DFT (r2SCAN) gives orthorhombic Y$_{2}$HfO$_{5}$ (Cmcm) ((001)-plane biaxial strain: -1.2%) a direction-averaged hole mass m$_{h}$ (harmonic mean) of 1.682 mₑ, an elastic strain energy of 4.730 meV atom⁻¹ and an average in-plane stress (tensile positive) of -3.929 GPa.
DFT (r2SCAN) predicts that tetragonal V$_{5}$Se$_{4}$ (I4/m) has a calculated band-gap energy of 0.00 eV.
DFT (r2SCAN) gives orthorhombic Ca$_{6}$Au$_{5}$In (Cmmm) a Ca 3d contribution to N(E$_{F}$) in states per eV per Ca atom of 0.55, an Au 5d contribution to N(E$_{F}$) in states per eV per Au atom of 0.055, an In 5s contribution to N(E$_{F}$) in states per eV per In atom of 0.024 and an In 5p contribution to N(E$_{F}$) in states per eV per In atom of 1.11.
r2SCAN+rVV10 gives monoclinic Y$_{4}$GePTe$_{2}$ (P2/m) a plasma frequency ω$_{p}$ of 3.41 eV, a Fermi velocity v$_{F}$ (rms) of 6.55 ×10⁵ m/s, a figure of merit ρ$_{0λ}$ of 28.4 ×10⁻¹⁶ Ω m², a lowest plasma frequency ω$_{p}$ of 2.92 eV, an ω$_{p}$,max of 3.70 eV and a resistivity × MFP along the best axis of 25.0 ×10⁻¹⁶ Ω m².